Fm3̄m Au(111)/Fm3̄m HgF₂(111) contact, lattice match 2
functional: r2SCAN+rVV10 with HSE06 band edges
remark: this method failed a lab check: a barrier's change between two metals on one substrate
n-type Schottky barrier: 0.0763 eV
p-type Schottky barrier: 2.41 eV